First-principles data

Formula  Space group  Theory  Result
MgS  F-43m  DFT-HSE06  volume of the conventional unit cell (8 atoms) 181.6 Å³
monoclinic BiScO4  P2/c, #13  DFT-r2SCAN  volume of the conventional unit cell (12 atoms) 151.6 Å³
monoclinic Y2GeI2  C2/m, #12  PET-OMAD-S+D3(BJ) (machine-learned potential)  volume of the conventional unit cell (10 atoms) 292.9 Å³
rhombohedral CsReF6  R-3, #148  DFT-r2SCAN  volume of the conventional unit cell (hexagonal axes) 430.8 Å³; number of atoms in the cell 24
orthorhombic BaHo2NiO5  Immm, #71  r²SCAN+U  volume of the conventional unit cell (18 atoms) 242.8 Å³
orthorhombic LuGaSn  Imma, #74  PET-OMAD-S (machine-learned potential)  volume of the conventional unit cell (Z = 4) 265.3 Å³; volume per atom 22.11 Å³
orthorhombic VMnAs2  Pnnm, #58  DFT-r2SCAN  volume of the conventional unit cell 135.8 Å³; number of formula units Z 2
rhombohedral YSc2In2N5  R3m, #160  PET-OMAD-S (machine-learned potential)  volume of the conventional unit cell (hexagonal axes, Z = 3) 369.6 Å³; volume per atom 12.32 Å³
YSc3AlN5  Imm2  DFT-r2SCAN  volume of the conventional unit cell 231.8 Å³; number of atoms in the cell 20
monoclinic Ga4N3P  Cm, #8  PET-MAD-S 1.6 (machine-learned potential)  volume of the conventional unit cell 214.0 Å³; number of atoms in the cell 16
monoclinic Ni3Sn2Sb2  C2/m, #12  DFT-r2SCAN  volume of the conventional unit cell 253.6 Å³; number of atoms in the cell 14; volume per atom 18.11 Å³
monoclinic ordered In0.25Ga0.25Al0.5N  C2/m, #12  DFT-r2SCAN  volume of the conventional unit cell (16 atoms) 154.8 Å³